First-principles data

| Compound | Space group | Method | Remark | Result |
|---|---|---|---|---|
| trippkeite CuAs2O4 | - | optB86b-vdW | - | total spin moment 1.00 μB/formula unit |
| monoclinic CuFe2Sn2O6(OH)4 | No. 14 | PBE0 | - | total magnetic moment 0.00 μB/formula unit |
| SrCuO2 | Cmcm | HSE | other calculations of this phase find no net moment | net magnetic moment 1.0 μB/formula unit |
| monoclinic NaLiV2Se4 | No. 10 | GGA-PBEsol | another spin order may be lower | total magnetization per formula unit 4.0 μB |
| monoclinic Tl2Pb3Se4 | No. 12 | r2SCAN+rVV10 | - | magnetic moment 0.00 μB/formula unit |
| hexagonal SrCo3AlGa | No. 194 | HSE | another spin order may be lower | total magnetic moment 4.98 μB/formula unit |
| orthorhombic RuCo6Ni2 | No. 71 | r²SCAN | doubtful: two programs disagree under PBEsol; another spin order may be lower | net moment per formula unit 13.22 μB |
| monoclinic Sr3Cu3(PO4)4 | No. 14 | r2SCAN+U | - | total magnetic moment 1.00 μB per formula unit |
| L10 NiPt | P4/mmm | r2SCAN+rVV10 | - | magnetic moment 1.26 μB/formula unit |
| monoclinic Ti5Co2 | No. 15 | r²SCAN | - | magnetic moment 0.00 μB per formula unit |
| monoclinic RbGdSeS | No. 10 | LDA | another spin order may be lower | total magnetization per formula unit 7.0 μB |
| rhombohedral Ni10Ge3O16 | No. 166 | r2SCAN+U | the magnetic order is undecided | total spin moment per formula unit 8.00 μB |
| monoclinic GeCu2O4 | No. 15 | HSE | - | magnetic moment 0.00 μB per formula unit |
| monoclinic Zr3NbN4 | No. 12 | r²SCAN | - | magnetic moment per formula unit 0.00 μB |
| monoclinic NaCu2VO4 | No. 15 | r²SCAN | - | net moment per formula unit 0.00 μB |
| WAsOF7 | P-1 | r2SCAN+D4 | - | net magnetic moment 0.00 μB/formula unit |